At the r2SCAN level, monoclinic Gd2MoO6 shows a shear modulus of elasticity of 54.5 GPa, a Young's modulus (Y) of 142 GPa, a Poisson ratio (ν) of 0.30, a ρ of 7.06 g/cc, a bulk modulus under hydrostatic loading of 117 GPa and a universal anisotropy index (5G_V/GR + KV/KR − 6) of 0.39. At the r2SCAN+rVV10 level, K2SnTe3 (space group Cmce) shows a shear modulus of elasticity of 11 GPa and a Young's modulus (Y) of 27 GPa. At the r2SCAN level, Fe3Co (space group C2/m) shows a shear modulus of elasticity of 99.9 GPa, a Young's modulus (Y) of 256 GPa, a Poisson ratio (ν) of 0.28, a ρ of 8.20 g/cc and a universal anisotropy index (5G_V/GR + KV/KR − 6) of 0.48. According to r2SCAN, CuAlGe2S6 (space group C2/c) has a shear modulus of elasticity of 17.5 GPa, a Young's modulus (Y) of 43.3 GPa, a Poisson ratio (ν) of 0.23, a ρ of 3.21 g/cc, a bulk modulus under hydrostatic loading of 25.3 GPa and a universal anisotropy index (5G_V/GR + KV/KR − 6) of 2.2.